Task: estimate the r2SCAN+rVV10 result for triclinic C30H26F8S2 (space group P-1).
Answer: electron band mass 4.30 m_0